DFT results

Q: What does r2SCAN+rVV10 give for Cs3PtAu2 [P6_3/mmc]?
A: The unit cell volume is 445.4 Å³ and the number of atoms in the cell is 12.

Q: What does PBE give for TiO2-II [Pbcn]?
A: The volume of the conventional unit cell (12 atoms) is 125.8 Å³.

Q: What does r²SCAN give for Ca2WO5 [Pna2_1]?
A: The conventional cell volume is 406.1 Å³ and the number of formula units Z is 4.

Q: What does PBEsol give for B4 MgO?
A: The unit cell volume (Z = 2) is 47.40 Å³.

Task: estimate the LDA result for Sc2Ti2O7 [C2/m].
Answer: unit cell volume 278.5 Å³ and number of formula units Z 2

Q: What does r2SCAN+rVV10 give for Cs3Sb2I9 [R3m]?
A: The unit cell volume (hexagonal axes, Z = 3) is 1872 Å³ and the volume per atom is 44.56 Å³.

Task: estimate the r²SCAN result for half-Heusler CuCdSb.
Answer: cell volume 251.3 Å³ and number of atoms in the cell 12

Q: What does PET-OMat-S (machine-learned potential) give for RbNaLiNiO2 [I-4m2]?
A: The unit cell volume (Z = 2) is 192.5 Å³.

Q: What does PBEsol give for Hf5AgIn4 [P4/mmm]?
A: The cell volume is 203.3 Å³ and the number of atoms in the cell is 10.

Task: estimate the PBEsol result for PmMgAg2 [Fm-3m].
Answer: conventional cell volume (Z = 4) 343.2 Å³

Q: What does r2SCAN+rVV10 give for TaMoIr10 [C2/m]?
A: The volume of the conventional unit cell is 345.4 Å³ and the number of formula units Z is 2.

Task: estimate the r²SCAN result for Sr2RhIr3As4 [P-4m2].
Answer: conventional cell volume (10 atoms) 188.1 Å³

Q: What does GFN1-xTB (tight binding) give for WCo3Si5 [I-4m2]?
A: The unit cell volume (18 atoms) is 259.0 Å³ and the volume per atom is 14.39 Å³.

Task: estimate the HSE12 result for VAu5As [P4/mmm] (remark: not the ground state; doubtful: the cell isn't fully relaxed).
Answer: unit cell volume 131.3 Å³, number of formula units Z 1 and volume per atom 18.76 Å³

Q: What does r2SCAN+rVV10 give for BaCa3Te4 [Cmmm]?
A: The conventional cell volume (16 atoms) is 556.3 Å³.

Task: estimate the r²SCAN result for Cu2CdO3 [Pmmn].
Answer: cell volume V (12 atoms) 141.8 Å³

Q: What does rev-vdW-DF2 give for WSSe [Cm]?
A: The conventional cell volume is 580.8 Å³ and the number of atoms in the cell is 30.

Q: What does vdW-DF2 give for delta-AuSn [P63/mmc]?
A: The unit cell volume (4 atoms) is 110.1 Å³ and the volume per atom is 27.52 Å³.

Q: What does LDA give for YAgIn5 [P4/mmm]?
A: The cell volume V (7 atoms) is 162.0 Å³.

Task: estimate the r²SCAN result for Y5Mg4Ga [P4/mmm].
Answer: conventional cell volume 265.9 Å³ and number of formula units Z 1

Q: What does EAM (force field) give for MoPt5 [P-62m]?
A: The cell volume is 92.15 Å³ and the number of atoms in the cell is 6.

Q: What does r²SCAN give for Pd3Au [I4/mmm]?
A: The cell volume (8 atoms) is 124.4 Å³.

Q: What does HSE06+D3 give for RbAl2SbTe2 [P-4m2]?
A: The cell volume V (Z = 1) is 187.1 Å³.

Q: What does r²SCAN give for ReAlSi [Cmcm]?
A: The unit cell volume (12 atoms) is 161.4 Å³.